Simulation summary

Ce3Au2Sb3 (P63/mmc) | r2SCAN+rVV10 | largest spin moment within a sphere: 1.07 μB
Ba2PtTe (barium platinum telluride) (Fm-3m) | DD-r2SCANH with spin-orbit coupling | calculated band gap: 1.58 eV
BiOCl on GeSe | r2SCAN+rVV10 with HSE06 band edges (remark: this method failed a lab check: barrier for holes) | hole barrier from the lower sheet into the upper: 3.19 eV
Hg2TeBr3 (P2_1/c) | r2SCAN+rVV10 | gap slope with pressure: -50.3 meV/GPa | calculated gap slope with log volume: 1.01 eV | calculated least direct gap slope with log volume: 0.17 eV | hydrostatic bulk modulus: 20.1 GPa
K3PbNp3S8 (R-3m) | r2SCAN+rVV10 | states at the Fermi level per eV per atom of its element (Pb 6s): 0.00 | states at the Fermi level per eV per atom of its element (Pb 6p): 0.019 | states at the Fermi level per eV per atom of its element (Np 6d): 0.067 | states at the Fermi level per eV per atom of its element (Np 5f): 1.26 | states at the Fermi level per eV per atom of its element (S 3p): 0.034
SrCu4As3 (strontium copper arsenide) (P4/mmm) | r2SCAN | root-mean-square Fermi velocity: 5.65 10⁵ m/s
CsCl3 (cesium chloride) (Pnma) | HSE06 | calculated least direct gap: 3.92 eV | calculated band gap with spin-orbit coupling: 3.87 eV
intermetallic ScVRu2 (P4/mmm) | r2SCAN | field gradient Vzz (Sc): 0.07 ×10²¹ V/m² | field gradient's asymmetry (Sc): 0.00 | quadrupole coupling size (Sc): 0.368 MHz | highest NQR line (Sc): 0.079 MHz | field gradient Vzz (V): -0.83 ×10²¹ V/m² | field gradient's asymmetry (V): 0.00
BeCd2HgTe4 (beryllium cadmium mercury telluride) (I-42m) | PBEsol | hole mass (harmonic mean over directions): 0.161 m_e | shear modulus (Hill average): 18.31 GPa | Young's modulus (Hill average): 48.44 GPa | elastic constant C11: 60.84 GPa | elastic constant C12: 37.60 GPa | elastic constant C13: 37.74 GPa
BaSrMg2Sn2 (P-3m1) | r2SCAN (remark: metallic, and in good metals electrons carry most of the heat) | bulk over shear modulus: 1.38 | longitudinal sound speed: 3.65 km/s | transverse sound speed: 2.22 km/s | mean sound speed: 2.45 km/s | Debye temperature: 229 K | minimum lattice thermal conductivity: 0.44 W/(m K)
intermetallic Y2Mg3Cu4 (C2/m) | r2SCAN | absorption of a small sphere in water (400 to 700 nm): 23 μm²/μm³ | absorption of a small sphere in water (700 to 1350 nm): 4.7 μm²/μm³
Li2Na2HfTe4 (C222) | r2SCAN (remark: without LO-TO splitting) | top optical phonon: 462 cm-1
NiSeO2 (C2) | r2SCAN+U+rVV10 | energy above hull: 392 meV/atom | density: 4.81 g/cm³
SrIn0.25Y1.75O4 (Pnma), randomly mixed alloy | HSE06 | calculated band gap: 5.25 eV
CaLaAl2Si2 (P-3m1) | LAK | density of states within about 0.2 eV of the Fermi level: 0.375 states/eV per atom
La3Al2O7 (I4/mmm) | r2SCAN | bulk modulus: 189 GPa
intermetallic Ti2Ag (I4/mmm) | optB88-vdW | volume: 17.3 Å³/atom
MgAs4 (P41212), C on As's site, site 8b at 0.07 0.68 0.8 | r2SCAN with HSE06 band edges | zero phonon line (electron capture at charge 0): 1.01 eV | relaxation energy (electron capture at charge 0): 0.67 eV | mean phonon energy (electron capture at charge 0): 12 meV | lower bound on the Huang Rhys factor (electron capture at charge 0): 54.9 | classical barrier to nonradiative capture (electron capture at charge 0): 0.04 eV
VMn2Si (P4/mmm), +1.5% biaxial strain in the (001) plane | PBEsol | strain normal to the (001) plane: -1.198 %
CaScBi (I4/mmm) | r2SCAN+rVV10 | magnetisation: 0.11 T | spin polarisation at Fermi level: 54 %
HoMnSi (holmium manganese silicide) (Pnma), (101)-oriented surface, terminated by HoSi over Ho | r2SCAN (remark: 4f moments left out) | moment within spheres of topmost atoms (Mn): 3.62 μB
C18H18CuN8O16 (P-1) | r2SCAN+rVV10 | calculated band gap: 1.68 eV
Mg5Pd4In4 (I4/m) | r2SCAN | absorption of a small sphere in water (400 to 700 nm): 17 μm²/μm³ | absorption of a small sphere in water (700 to 1350 nm): 3.3 μm²/μm³
chrome carbide (Cmcm), (001)-plane biaxial strain: +2% | PBEsol | density of states within about 0.2 eV of the Fermi level: 0.717 states/eV per atom | energy relative to the unstrained cell: 11.88 meV/atom | mean in-plane stress, positive in tension: 11.00 GPa
Ag(111) (Fm-3m)/ScAl3N4(010) (Cm) [wurtzite (11-20)] stack | r2SCAN+rVV10 (remark: this method failed a lab check: work of separation) | work of separation: 1.10 J/m²
Cu3InO6 (copper indium oxide) (Cmmm) | r2SCAN | rms displacement at 298 K (O, a): 0.070 Å | rms displacement at 298 K (O, b): 0.071 Å | rms displacement at 298 K (O, c): 0.078 Å
BaAl4O7 (barium aluminum oxide) (Pmn2_1), F substitutional on O (F_O), on the 4b lattice site at 0.13, 0.73, 0.83 | r2SCAN with HSE06 band edges | unpaired electrons (charge +1): 0.00 | unpaired electrons (charge 0): 1 | unpaired electrons (charge -1): 0.00
HfMoCu (P4/nmm) | r2SCAN | mean Bader charge (Hf): 1.28 e | mean Bader charge (Mo): -0.58 e | mean Bader charge (Cu): -0.70 e
magnesium cobalt sulfide (Fd-3m) | r2SCAN | volume: 16.6 Å³/atom
C5H10N2O7P2 (P-1), at 2 GPa | HSE06+D3 | longest distance from C to its first shell of neighbours: 1.530 Å | change in volume: -6.298 %
SrN6 (P21/m), +1.5% uniaxial strain along [100] | r2SCAN | median energy of the optical transitions: 6.170 eV | energy relative to the unstrained cell: 0.585 meV/atom | uniaxial stress, positive in tension: 1.016 GPa
intermetallic Co5Al6 (Immm), uniaxial [100] strain of +0.8% | MEAM (force field) | energy relative to the unstrained cell: 0.627 meV/atom | uniaxial stress, positive in tension: 1.997 GPa